{"formula": "ScVO₂(SeO₃)₂", "sg": "P2₁/c", "xc": "r²SCAN", "bulk modulus [GPa]": 37}
{"formula": "In2UI4Cl2", "sg": "C2/m", "xc": "r2SCAN+rVV10", "energy of formation [eV/atom]": -1.11}